DFT results

Within r2SCAN+rVV10, HgRb2S2 (Pbcm, no. 57) is found to have a formation energy of -1.00 eV/atom.